* a-Sn<sub>22.9</sub>W<sub>5.3</sub>Zn<sub>5</sub>O<sub>66.8</sub>: r²SCAN (remark: a learned potential made the glass) static dielectric constant 13.436
* LuMgAg in No. 189: r²SCAN bulk modulus 67 GPa
* NaAgPtH6 in P312: GGA-PBEsol electron effective mass 0.55 electron masses
* BaAuPuTe<sub>3</sub> in No. 63: r2SCAN+rVV10 energy above hull 0.0 meV/atom, cohesive energy 4.22 eV/atom, density 8.23 g/cm³, formation energy with spin-orbit coupling -1.322 eV/atom
* Hf<sub>2</sub>ZrSnSe<sub>8</sub> in No. 12: rev-vdW-DF2 density 6.368 g/cm³, mean distance to the nearest neighbour 2.688 Å, lattice constant a 13.14 Å, lattice constant b 7.574 Å, lattice constant c 7.651 Å, β of the conventional cell 124.8 °
* Rh2O3 in Pbcn, C on O's site, site 4c at 0 0.55 0.25: r2SCAN with HSE06 band edges (remark: further charges may be stable) zero phonon line (hole capture at charge -1) 1.47 eV, relaxation energy (hole capture at charge -1) 0.25 eV, mean phonon energy (hole capture at charge -1) 46 meV, lower bound on the Huang Rhys factor (hole capture at charge -1) 5.4, classical barrier to nonradiative capture (hole capture at charge -1) 1.50 eV, emission peak if radiative (hole capture at charge -1) 1.22 eV
* MgPd5Se in P4/mmm: r²SCAN bulk modulus 140 GPa
* Tl3YI6 in C2: r2SCAN+rVV10 formation energy -1.05 eV per atom